Calculated properties

LaPt2GeSb (P2_1/m, no. 11)
functional: r²SCAN
formation enthalpy: -1.04 eV atom⁻¹

Tl4Y3BiS8 (R-3m, no. 166)
functional: r²SCAN+rVV10
effective mass of electrons: 0.40 mₑ

PbHg2S2I2 (P4/mbm, no. 127)
functional: r²SCAN+rVV10
distance to the convex hull: 0.0 meV atom⁻¹
atomisation energy per atom: 2.40 eV atom⁻¹
ρ: 7.25 g/cm^3
ΔE_f with SOC: -0.415 eV atom⁻¹
lab value: PbHg2S2I2 (tetragonal): density 7.349 g/cm³ (X-ray density)

CaMg5Au2 (Immm)
functional: r²SCAN
volume per atom: 22.6 Å³/atom

Ti3Sn (Cmcm, no. 63)
functional: r²SCAN
average on-site force constant of Ti: 112 N/m
average on-site force constant of Sn: 155 N/m

Cs2SeF2Br3Cl (Fmm2, no. 42)
functional: PET-MAD-S 1.6 (machine-learned potential)
volume per atom: 31.8 Å³/atom

Tl2PbNpCl8 (P2/m, no. 10)
functional: r²SCAN+U
number of 6d electrons per neptunium atom in filled states: 2.1
number of 5f electrons per neptunium atom in filled states: 3.8
DOS-weighted average of E − E_VBM over occupied Np 5f states: -1.64 eV
number of 3p electrons per chlorine atom in filled states: 5.4
DOS-weighted average of E − E_VBM over occupied Cl 3p states: -2.25 eV

Sr2Si3O8 (C2/m, no. 12)
functional: r²SCAN
volume per atom: 11.3 Å³/atom

CuRuO(AsO4) (P-1, no. 2)
functional: HSE
computed band gap: 1.46 eV

Hf3Nb2VGe3 (P63/mcm), no spin
functional: r²SCAN
ρ: 10.53 g/cm^3
atomisation energy per atom: 5.78 eV atom⁻¹
density of states at the Fermi energy: 0.639 per eV per atom

Bi2MgHfO6 (P2_1/c, no. 14)
functional: r²SCAN
electron density-of-states effective mass: 0.79 mₑ
300 K effective density of conduction-band states N_C: 1.8e+19 cm⁻³
energy separation between the two lowest conduction bands: 0.06 eV
m_h: 2.1 mₑ
valence-band density-of-states effective mass: 5.8 mₑ
effective density of states for holes at T = 300 K: 3.5e+20 cm⁻³

BaGaAlSe4 (P4/nbm)
functional: r²SCAN+rVV10 and r²SCAN
average ħω_LO: 25 meV

titanium(III) oxychloride (Pmmn, no. 59), calculated at 300 K
functional: r²SCAN+U+rVV10
phononic part of the thermal conductivity: 10 W/m-K
k_L (no isotope scattering): 10 W/m-K
polycrystalline lattice thermal conductivity (100 nm grain size): 7.0 W/m-K
phonon thermal diffusivity D_ph: 5.0 mm²/s
C_V per unit volume: 2.00 MJ/(m³ K)
heat-capacity-weighted phonon–phonon linewidth in per cent of frequency: 2.1

YNbN2 (P6_3/mmc, no. 194), (0001) biaxial strain, ε = +4.5%
functional: PET-OMAD-S (machine-learned potential)
lowest zone-center optical phonon frequency (negative if imaginary): 110.3 cm⁻¹

Mo3O5 (P-1)
functional: r²SCAN+U
formation enthalpy: -1.91 eV atom⁻¹

titanite-type CaAlTaO5, Ti substitutional on Ta
functional: r²SCAN with HSE06 band edges
ε(2+/+) − E_v: 0.96 eV
E_c − ε(2+/+): 4.59 eV
ε(+/-) − E_v: 1.19 eV
E_c − ε(+/-): 4.35 eV
ε(-/2-) − E_v: 5.20 eV
E_c − ε(-/2-): 0.35 eV

Ce2N2Se (P-3m1, no. 164)
functional: GGA-PBEsol
lowest zone-center optical phonon frequency (negative if imaginary): 121.2 cm⁻¹

LaNbO3 (P2_1, no. 4)
functional: r²SCAN+rVV10
ρ: 6.64 g/cm^3
E_hull (compound itself excluded from the hull): 1 meV atom⁻¹
atomisation energy per atom: 7.20 eV atom⁻¹

C3H7NS (P2_12_12_1, no. 19)
functional: r²SCAN+rVV10
energy separation between the two highest valence bands: 0.00 eV

NaLaRuH6 (F-43m, no. 216), +2.25% shear deformation between [001] and [110]
functional: GGA-PBEsol
remark: without LO-TO splitting
top zone-centre optical mode: 1801 cm⁻¹

Cr2Mo4O9 (P-3)
functional: r²SCAN+U
largest local moment: 2.43 μ_B
μ_0M_s: 0.00 T
energetic preference for ferromagnetism over the lowest-lying alternative ordering: -194 meV per magnetic atom

NiAs-type manganese selenide
functional: r²SCAN
average spin moment per Mn atom including induced moments: 4.77 μ_B

C5H5BBrF4N (C2/c, no. 15)
functional: r²SCAN+rVV10
EFG tensor eigenvalue V_zz for B: 0.092 ×10²¹ V/m²
asymmetry parameter of the electric field gradient at B: 0.74
B quadrupolar coupling constant C_Q (absolute value): 0.090 MHz
highest zero-field quadrupole resonance frequency of the B nuclei: 0.049 MHz
EFG tensor eigenvalue V_zz for N: 1.93 ×10²¹ V/m²
asymmetry parameter of the electric field gradient at N: 0.57

SrCu2PbSb2 (P-3m1, no. 164)
functional: PET-MAD-S 1.6 (machine-learned potential)
elastic modulus C44: 29.88 GPa
Voigt-Reuss-Hill Poisson ratio ν_VRH: 0.249
polycrystalline longitudinal sound velocity: 3.566 km/s
S-wave velocity of the polycrystalline material: 2.062 km/s
Debye temperature from elastic constants: 231.9 K

Ge2Sn5C (Amm2, no. 38)
functional: r²SCAN
mean density of states in a window of roughly ±0.4 eV centred on E_F: 0.328 states/eV per atom
max. Γ phonon freq. (computed cell): 691.4 cm⁻¹

calcium chloride (Fm-3m, no. 225)
functional: r²SCANh
formation enthalpy: -2.72 eV atom⁻¹
lab value: CaCl2 (hydrophilite, Pnnm): formation enthalpy -795.8 kJ/mol (298.15 K)

ordered In0.25Ga0.75N (P3m1, no. 156), missing Ga atom, Wyckoff site 1b, x = 1/3, y = 2/3, z = 0.26
functional: HSE
remark: further charges may be stable
ε(+/-) − E_v: 0.68 eV
E_c − ε(+/-): 1.18 eV
ε(-/2-) − E_v: 1.40 eV
E_c − ε(-/2-): 0.46 eV
ε(2-/3-) − E_v: 1.82 eV
E_c − ε(2-/3-): 0.04 eV

Y2PtAg (P4/mmm, no. 123), Al substitutional on Pt, substituted fraction x = 1/8
functional: r²SCAN
lattice constant a: 3.549 Å
c-axis lattice parameter: 7.181 Å
average distance from the dopant site to its 8 nearest neighbors: 3.106 Å
change in average atomic volume: 0.727 %

ordered Sr0.5Ca0.5Au2Sn (R-3m, no. 166)
functional: r²SCAN
elastic modulus c11: 99.3 GPa
elastic modulus c12: 53.5 GPa
elastic modulus c13: 51.8 GPa
elastic modulus c33: 42.5 GPa
elastic modulus c44: 18.9 GPa
elastic modulus c14: -11.4 GPa

RbZnScTe3 (Cmcm, no. 63)
functional: r²SCAN+rVV10
distance to the convex hull: 0.0 meV atom⁻¹
atomisation energy per atom: 3.55 eV atom⁻¹
ρ: 5.05 g/cm^3
ΔE_f with SOC: -1.165 eV atom⁻¹

BePb3S4 (C2/m, no. 12)
functional: HSE
lowest zone-center optical phonon frequency (negative if imaginary): 22.82 cm⁻¹

Ca2Al2S5 (P-3m1, no. 164)
functional: r²SCAN+D3(BJ)
formation enthalpy: -1.79 eV atom⁻¹